Compound	Symmetry	Functional	Result
GdZrH4	P4/mmm, no. 123	DFT (r2SCAN)	conventional cell volume (6 atoms) 63.36 Å³; volume per atom 10.56 Å³
TiRuRhMg	F-43m, no. 216	DFT (LDA)	cell volume (16 atoms) 222.9 Å³
SiC	Pnnm, no. 58	revPBE+D3(BJ)	unit cell volume 85.15 Å³; number of formula units Z 4
TiWO5	P4/n, no. 85	r2SCAN+U	unit-cell volume 188.2 Å³; number of atoms in the cell 14
Tl3Cd2MnF9	P-3m1, no. 164	r2SCAN+U	volume of the unit cell 247.0 Å³; number of formula units Z 1; volume per atom 16.47 Å³
Co2PtNiSi4	Pm	DFT-PBE	conventional cell volume 102.2 Å³; number of formula units Z 1
Mo3N	P6322, no. 182	MACE-MPA-0 (machine-learned potential)	unit cell volume 108.5 Å³; number of formula units Z 2
PdAuIn	I4mm, no. 107	DFT (r2SCAN)	cell volume V 105.8 Å³; number of atoms in the cell 6
Sr2GdCu3O7	Pmmm, no. 47	DFT (r2SCAN)	cell volume V (Z = 1) 162.9 Å³
Sr2In3As3	P4mm, no. 99	DFT-PBEsol	cell volume 204.4 Å³; number of formula units Z 1
Rb3AsTeSeS2	P21/c, no. 14	hybrid DFT (HSE06)	unit cell volume (Z = 4) 1226 Å³
MgRhAgGa	F-43m, no. 216	hybrid DFT (HSE06)	conventional cell volume (Z = 4) 245.2 Å³
KRu2P2	I4/mmm, no. 139	DFT (r2SCAN)	unit cell volume (10 atoms) 202.4 Å³
RbLaMgTe3	Cmcm, no. 63	r2SCAN+rVV10	unit cell volume (Z = 4) 907.7 Å³
In2GaP3	P3m1, no. 156	DFT-PBEsol	volume of the conventional unit cell 141.6 Å³; number of formula units Z 1; volume per atom 23.61 Å³
Li2CoTiO4	P-1, no. 2	DFT-PBE	volume of the unit cell 143.8 Å³; number of formula units Z 2
CoSn4	Ccce, no. 68	MACE-MPA-0 (machine-learned potential)	conventional cell volume 452.5 Å³; number of atoms in the cell 20
Sr2La2Mg2TaSbO12	P1, no. 1	hybrid DFT (HSE06)	conventional cell volume (Z = 1) 253.2 Å³
ScZrFeGe2	C2/m, no. 12	r2SCAN+rVV10	unit cell volume (Z = 4) 333.5 Å³
Cs3Au2Br	P4/mmm, no. 123	DFT (r2SCAN)	volume of the conventional unit cell (Z = 1) 238.6 Å³
OsCo5Ga6	Immm, no. 71	DFT-PBEsol	cell volume V (Z = 2) 289.1 Å³; volume per atom 12.05 Å³
SrCa2O3	P-3m1, no. 164	DFT (r2SCAN)	unit-cell volume 89.22 Å³; number of atoms in the cell 6
Lu2O2Te	Pnma, no. 62	DFT (r2SCAN)	unit cell volume (Z = 4) 382.6 Å³; volume per atom 19.13 Å³
Al2ZnSnO6	P-6m2, no. 187	rigid-ion Morse (force field)	unit cell volume (10 atoms) 107.1 Å³